Calculated properties

Within PET-MAD-S 1.6 (machine-learned potential), HfZr3Si4 (hafnium zirconium silicide) [Pmm2] is found to have a conventional cell volume of 146.1 Å³ and a number of formula units Z of 1.